r²SCAN+rVV10 run on ReHg2Br8 in C2/m, no. 12 finished: E_form = -0.46 eV/atom
r²SCAN with HSE06 band edges run on tilasite (CaMgAsO4F), Li on the Mg site finished: trap level Et − Ev (−/0) = 1.83 eV, trap depth Ec − Et (−/0) = 4.48 eV
r2SCAN meta-GGA run on PdYGe2 in Immm, no. 71 finished: nearest-neighbour spacing d(Ge–Ge) = 2.42 angstrom, Pd–Ge nearest-neighbor distance = 2.47 angstrom, Y–Ge nearest-neighbor distance = 3.00 angstrom, Y–Pd nearest-neighbor distance = 3.19 angstrom
r2SCAN meta-GGA run on AuPtBa3 in Cmmm, no. 65 finished: ε2^inter(0.5 eV) = 50, ε2^inter(0.75 eV) = 31, ε2^inter(1 eV) = 24, ε2^inter(1.25 eV) = 21, ε2^inter(1.5 eV) = 14, ε2^inter(2 eV) = 6.7
r2SCAN meta-GGA run on Al7Cu24Sc in Pm-3m, no. 221 finished: bulk modulus B = 146 GPa
rev-vdW-DF2 run on Al2TaHf in Cmmm, no. 65, lattice fixed to that of TiTaAl2 finished: DOS near EF (about ±0.2 eV) = 0.535 states/eV per atom, average electron speed at the Fermi level = 5.185 10⁵ m/s
r²SCAN+rVV10 run on Ba2Cu2Si in R-3m finished: E_coh = 3.72 eV/atom, calculated density = 5.03 g/cc
r2SCAN meta-GGA run on La6AgSn in I4/mmm finished: shear modulus = 16.5 GPa, Young's modulus = 43.4 GPa, Poisson's ratio (μ) = 0.31, calculated density = 6.75 g/cc, hydrostatic bulk modulus = 38.8 GPa, universal anisotropy index A^U = 0.30
r2SCAN meta-GGA run on InCuRh2 in Fm-3m, no. 225 finished: shear modulus = 59.2 GPa, Young's modulus = 161 GPa, Poisson's ratio (μ) = 0.36, calculated density = 10.9 g/cc, hydrostatic bulk modulus = 187 GPa, universal anisotropy index A^U = 2.5
r²SCAN+U run on CoP4O11 in P-1, no. 2 finished: Co 3d orbital occupancy per atom = 7.1, DOS-weighted average of E − E_VBM over occupied Co 3d states = -2.09 eV, P 3p orbital occupancy per atom = 1.0, DOS-weighted average of E − E_VBM over occupied P 3p states = -6.97 eV, O 2p orbital occupancy per atom = 4.8, DOS-weighted average of E − E_VBM over occupied O 2p states = -4.32 eV
MACE-MPA-0 (machine-learned potential) run on MnCoFe in Pnma, no. 62, uniaxially strained by +2% along [010] finished: strain-induced change in total energy = 3.771 meV/atom, applied uniaxial stress (σ > 0 for tension) = 5.367 GPa
dielectric-dependent PBE0 run on a-La0.8Al0.2O0.91N0.39/ML WS2 gate stack (remark: a learned potential made the glass; this method failed its lab check) finished: theoretical Eg,ins = 3.393 eV
r²SCAN+rVV10 run on RhCs4O4 in I4/m, no. 87 finished: in-plane electron effective mass m*ab = 14 m0, electron m* (∥ c) = 14 m0
HSE06 hybrid DFT run on CrNiRbCl6 in P312, no. 149 finished: theoretical band gap Eg = 3.99 eV
r²SCAN with HSE06 band edges run on Nd4Na5Si4O16F in I-4, no. 82, F vacancy defect (remark: further charges may be stable; 4f levels left out) finished: trap level Et − Ev (0/+) = 4.94 eV, trap depth Ec − Et (0/+) = 1.39 eV, trap level Et − Ev (−/0) = 5.74 eV, trap depth Ec − Et (−/0) = 0.58 eV
r2SCAN meta-GGA run on Pb4P6N12S in I-43m, no. 217 finished: bulk modulus B = 155 GPa
r²SCAN with HSE06 band edges run on columbite-type V2MgO6 in Pbcn, no. 60, H interstitial, growth conditions most conducive to defect formation finished: E_form at the VBM (q = +1) = -2.08 eV, E_form at the VBM (q = 0) = 0.54 eV, E_form at the VBM (q = -1) = 5.09 eV
r2SCAN meta-GGA run on Cu2CdSiSeTe3 in Cm, -2% uniaxial strain along [100] (remark: without LO-TO splitting) finished: maximum zone-center phonon frequency (no LO-TO splitting) = 371 1/cm
r2SCAN meta-GGA run on Ba4Rh3NbO12 in R-3m finished: ratio of bulk to shear moduli (K/G) = 2.27, speed of longitudinal sound waves = 5.63 km/s, transverse sound velocity = 2.97 km/s, vm = 3.32 km/s, characteristic Debye temperature Θ = 413 K, κL,min = 1.1 W/(m·K)
r2SCAN meta-GGA run on Li2O2 in P-62m, no. 189 finished: electron Fröhlich coupling constant = 4.43, Eb (electron polaron) = 369 meV, Fröhlich polaron coupling constant for holes = 4.70, binding energy of the hole polaron = 382 meV, mean polar LO phonon energy = 75 meV
r2SCAN meta-GGA run on GaRuCoTa in F-43m, no. 216 finished: bulk modulus B = 230 GPa
r2SCAN meta-GGA run on MgBaTe2O7 in Ama2, no. 40, 600 K finished: lattice heat conductivity = 2.2 W/(m·K), κL (isotopically pure) = 2.2 W/(m·K), κ_lat (grain size 100 nm) = 1.9 W/(m·K), lattice thermal diffusivity = 0.82 mm²/s, volumetric heat capacity at constant volume = 2.70 MJ/(m³ K), heat-capacity-weighted mean anharmonic linewidth relative to frequency (%) = 4.4
r²SCAN+rVV10 run on In3Te in P4/mmm, no. 123 finished: ε2^inter(0.5 eV) = 15, ε2^inter(0.75 eV) = 37, ε2^inter(1 eV) = 62, ε2^inter(1.25 eV) = 68, ε2^inter(1.5 eV) = 47, ε2^inter(2 eV) = 32
r2SCAN meta-GGA run on Li2Na4O in P-3m1, no. 164 finished: V/N = 22.7 Å3/atom